First-principles data

1. Sc3Pd4In2 (P-3m1): r2SCAN imaginary part of the interband dielectric function at 0.5 eV 96, imaginary part of the interband dielectric function at 0.75 eV 64, imaginary part of the interband dielectric function at 1 eV 36, imaginary part of the interband dielectric function at 1.25 eV 31, imaginary part of the interband dielectric function at 1.5 eV 16, imaginary part of the interband dielectric function at 2 eV 10
2. Sr3Al2ZrO9 (P-3m1): r2SCAN imaginary part of the interband dielectric function at 3 eV 0.30, imaginary part of the interband dielectric function at 5 eV 0.01
3. Mo2Ga2C (P63/mmc): r2SCAN imaginary part of the interband dielectric function at 0.5 eV 5.4, imaginary part of the interband dielectric function at 0.75 eV 12, imaginary part of the interband dielectric function at 1 eV 18, imaginary part of the interband dielectric function at 1.25 eV 20, imaginary part of the interband dielectric function at 1.5 eV 31, imaginary part of the interband dielectric function at 2 eV 26
4. YZr11 (P6/mmm): r2SCAN imaginary part of the interband dielectric function at 0.5 eV 119, imaginary part of the interband dielectric function at 0.75 eV 64, imaginary part of the interband dielectric function at 1 eV 45, imaginary part of the interband dielectric function at 1.25 eV 32, imaginary part of the interband dielectric function at 1.5 eV 28, imaginary part of the interband dielectric function at 2 eV 24